DFT results

[r2SCAN + SOC] BaZrTeO6 (space group P-31c, No. 163): valence-band spin splitting = 0.00 meV, k-linear spin-splitting coefficient of the valence band = 0.00 eV Å, conduction-electron spin splitting = 0.00 meV, conduction band spin splitting parameter α_c = 0.00 eV Å
[r2SCAN + SOC] Rb2Li2P2S6 (space group C2/m, No. 12): valence-band spin splitting = 0.00 meV, k-linear spin-splitting coefficient of the valence band = 0.00 eV Å, conduction-electron spin splitting = 0.00 meV, conduction band spin splitting parameter α_c = 0.00 eV Å
[r2SCAN + SOC] C6H18Cl2N2O4 (space group P1): valence-band spin splitting = 22 meV, conduction-electron spin splitting = 0.00 meV
[r2SCAN + SOC] TlMgAsO4·6H2O (space group Pmn21): valence-band spin splitting = 2 meV, conduction-electron spin splitting = 12 meV, conduction band spin splitting parameter α_c = 0.16 eV Å